formula, symmetry, method, computed minimum direct band gap [eV], bandgap calculated with spin–orbit coupling (SOC) [eV]
triclinic C36H26N8, P-1, DFT-HSE06, 2.78, 2.52